Computed values

When PbRb$_2$Br$_2$I$_2$ (I4/mmm) is calculated with HSE, the calculated band gap is 2.75 eV.
We ran r²SCAN on CaMgBa$_2$Se$_4$ (P2/m) and found that its calculated band gap is 2.20 eV.
We ran r2SCAN+rVV10 on C$_{16}$H$_{15}$NO$_3$ (P$\bar{1}$) and found that its calculated band gap is 2.48 eV.
We ran r²SCAN on In$_2$ZnMgBa (I$\bar{4}$m2) and found that its calculated band gap is 0.00 eV.
When ZnV$_2$TiC$_2$ (P$\bar{6}$m2) is calculated with r²SCAN, the calculated band gap is 0.00 eV.
When SnZnCu$_2$S$_2$Se$_2$ (C2) is calculated with HSE, the calculated band gap is 0.98 eV.
We ran HSE on UOBr (R-3m) and found that its calculated band gap is 0.29 eV.
When Ag2GaScS4 (I-4) is calculated with HSE, the calculated band gap is 2.98 eV.
We ran AM05 on Ge$_5$SSe$_2$Te$_2$ (R$\bar{3}$m) (external pressure of 2 GPa) and found that its calculated band gap is 0.00 eV.
When RhRuZrSc (P4mm) is calculated with HSE12, the calculated band gap is 0.00 eV.
When ZrPm$_3$Li$_3$Se$_8$ (R$\bar{3}$m) is calculated with HSE (remark: 4f levels left out), the calculated band gap is 1.76 eV.
When PaLi$_2$RbBr$_8$ (C2/m) is calculated with HSE, the calculated band gap is 2.58 eV.